r²SCAN+rVV10 shifted to the HSE06 gap run on C12H10Cl2CuN2O5 (space group P-1) finished: onset of direct absorption at 1 per μm = 3.49 eV, calculated onset above band gap = 0.45 eV, onset of direct absorption at 10 per μm = 4.06 eV, direct absorption at 589 nm = 0.00 per μm, efficiency of an ideal solar cell 0.5 μm thick by direct absorption = 1.5 %
PBEsol run on orthorhombic V₃SiB₄ (space group Pmmm), (001) slab finished: work function = 4.80 eV
PET-OMAD-S (machine-learned potential) run on monoclinic ZnCdMgS₃ (space group Cm) finished: shear modulus (Hill average) = 20.90 GPa, Young's modulus (Hill average) = 56.46 GPa, Poisson's ratio (Hill average) = 0.351, longitudinal speed of sound in a polycrystal = 4.925 km/s, transverse speed of sound in a polycrystal = 2.362 km/s, elastic Debye temperature = 282.1 K
r2SCAN run on monoclinic InAu₅Ag (space group C2/c) finished: volume = 19.3 Å³/atom
r2SCAN run on tetragonal Ga₅FeU (space group P4/mmm) finished: magnetic moment = 0.00 μB/atom
r2SCAN run on hexagonal MnZr₃Sc₃Sb₂ (space group P-62m) finished: shear modulus = 38.8 GPa, Young's modulus = 99.9 GPa, Poisson ratio = 0.29, density = 5.79 g/cm³, hydrostatic bulk modulus = 72.3 GPa, universal anisotropy index = 1.3
r2SCAN run on orthorhombic Sc₃SeS₂ (space group Immm) finished: states at the Fermi level per eV per atom of its element (Sc 3d) = 0.91, states at the Fermi level per eV per atom of its element (Se 4p) = 0.070, states at the Fermi level per eV per atom of its element (S 3p) = 0.059
r2SCAN run on monoclinic Pd₄ZrHf₂As₄ (space group Pm) finished: nearest neighbours (Pd–As) = 2.48 Å, nearest neighbours (Hf–As) = 2.63 Å, nearest neighbours (Zr–As) = 2.75 Å
r2SCAN run on tetragonal ordered Al₂CSe₀.₅S₀.₅ (space group I-4) finished: strongest Raman line = 371 cm-1, strongest Raman line percent of area = 23, strongest Raman line efficiency = 62 ×10⁻⁹ per cm per sr, total Raman efficiency = 270 ×10⁻⁹ per cm per sr, mean electronic permittivity = 6.32
r²SCAN with HSE06's shift run on amorphous Ta74Sr21Hf5 oxide (remark: a learned potential made the glass) finished: calculated Tauc gap = 4.820 eV, refractive index at 633 nm = 2.029
r2SCAN run on orthorhombic PtY₂Si (space group Amm2) finished: unscreened plasma energy of free electrons = 2.85 eV, least unscreened plasma energy over polarisations = 1.56 eV, lowest plasmon = 14.54 eV, plasmonic quality −ε1/ε2 at 633 nm = 0.00, sunlight absorbed by an opaque piece = 47 %, daylight through a 10 nm film = 27 %
PBEsol run on tetragonal ordered In₀.₄Ga₀.₄Al₀.₂As (space group I-4m2) finished: lowest optical phonon at the zone centre (negative if imaginary) = 45.73 cm⁻¹
PBEsol run on tetragonal La₂Mg₂Sb₂N (space group I4/mmm) finished: formation energy = -1.04 eV/atom
r2SCAN run on tetragonal Zn₅Cu₂Ni (space group I4/mmm) finished: width of hyperbolic range = 0.00 eV, mean interband ε2 from 800 to 2500 nm = 15
r²SCAN with HSE06 band edges run on monoclinic ordered CuBSe₀.₅S₁.₅ (space group C2), Se vacancy defect (VSe), growth conditions giving the lowest defect formation energy finished: formation energy with Fermi level in mid gap = 2.32 eV
r2SCAN run on monoclinic CsLi₂O₃H₃ (space group P2₁/m) finished: bulk modulus = 28 GPa
r2SCAN run on Ti2Pt2InBi (space group I-42d) finished: rms displacement at 298 K (Bi, c) = 0.075 Å, rms displacement at 298 K (Bi, perpendicular to c) = 0.073 Å
r²SCAN+rVV10 run on orthorhombic GeS₂ (space group Cmc2₁) finished: magnetic moment = 0.00 μB/atom
r²SCAN+rVV10 run on Na3LiPu2Te6 (space group C2/m) finished: nearest neighbours (Pu–Te) = 3.04 Å, nearest neighbours (Li–Te) = 3.09 Å, nearest neighbours (Na–Te) = 3.19 Å
r²SCAN+rVV10 run on triclinic CuK₂SbCl₆ (space group P1) finished: electrons per atom (filled shells, Sb 5p) = 2.0, electrons per atom (filled shells, Cl 3p) = 5.6, band centre from the valence band top (filled shells, Cl 3p) = -3.65 eV
r2SCAN run on B20 NiSi (space group P2₁3), -2.4% strain applied along the [001] axis finished: density = 6.492 g/cm³, mean distance to the nearest neighbour = 2.338 Å, shortest distance from Ni to its first shell of neighbours = 2.338 Å, longest distance from Ni to its first shell of neighbours = 2.425 Å, mean transverse strain = 1.093 % [experimental value: unstrained NiSi (B31 (MnP type), Pnma): density = 5.86 g/cm³]
r2SCAN run on HfZn11Al (space group C2/m) finished: elastic constant (C11) = 155 GPa, elastic constant (C12) = 71.4 GPa, elastic constant (C13) = 74.6 GPa, elastic constant (C22) = 184 GPa, elastic constant (C23) = 72.9 GPa, elastic constant (C33) = 185 GPa
r²SCAN+rVV10 run on CoTe2 (space group P63mc) finished: plasma frequency = 3.93 eV, rms Fermi velocity = 5.56 ×10⁵ m/s, resistivity times mean free path = 18.0 ×10⁻¹⁶ Ω m², lowest plasma frequency = 2.17 eV, highest plasma frequency = 4.56 eV, resistivity times mean free path along best axis = 13.2 ×10⁻¹⁶ Ω m²
HSE06 run on orthorhombic CrCa₃N₃ (space group Cmcm) finished: electronic permittivity = 6.52, refractive index = 2.55, birefringence = 0.320, reflectance below the gap = 0.191, electronic polarisability = 16.7 Å³ per formula unit
r²SCAN+rVV10 run on D03 LaMg₃(111) deposited on hexagonal Nb₂GaC(0001) finished: work of separation = 2.83 J/m², shortest distance across = 2.91 Å, contact potential = -1.14 eV
r2SCAN run on RbPdRhF6 (space group Imma) finished: nearest neighbours (Rh–F) = 1.97 Å, nearest neighbours (Pd–F) = 2.14 Å, nearest neighbours (Rb–F) = 2.92 Å
HSE06 run on rhombohedral SmKS₂ (space group R-3m), (11-20) slab, 4.1-Å-thick slab (remark: doubtful: it includes the strain energy of another functional's geometry) finished: surface energy = 0.22 J/m2
r2SCAN run on orthorhombic BiAu₃La (space group Cmcm) finished: reflectance (450 nm) = 50 %, reflectance (550 nm) = 59 %, reflectance (633 nm) = 59 %, reflectance (650 nm) = 60 %
r²SCAN+rVV10 and r²SCAN run on InSe3 (space group P1) (remark: signs depend on the cell's orientation) finished: piezoelectric stress coefficient (e31) = -0.07 C/m², piezoelectric stress coefficient (e32) = -0.15 C/m², piezoelectric stress coefficient (e33) = -0.19 C/m², piezoelectric stress coefficient (e34) = 0.03 C/m², piezoelectric stress coefficient (e35) = -0.16 C/m², piezoelectric stress coefficient (e36) = -0.07 C/m²
r2SCAN run on hexagonal TiGe₂ (space group P6₂22) finished: thermal expansion at 300 K (a) = 14.3 ppm/K, thermal expansion at 300 K (b) = 14.3 ppm/K, thermal expansion at 300 K (c) = 9.8 ppm/K
r2SCAN run on tetragonal In₂ZnCo₃ (space group P4/mmm) finished: reflectance (450 nm) = 46 %, reflectance (550 nm) = 51 %, reflectance (633 nm) = 51 %, reflectance (650 nm) = 51 %
HSE06 + spin-orbit coupling run on MgGaAlTe2Se2 (space group P1), electrons finished: highest power factor over relaxation time (300 K) = 6.8 ×10¹⁰ W/(m K² s), highest power factor over relaxation time (600 K) = 21 ×10¹⁰ W/(m K² s), highest power factor over relaxation time (900 K) = 37 ×10¹⁰ W/(m K² s)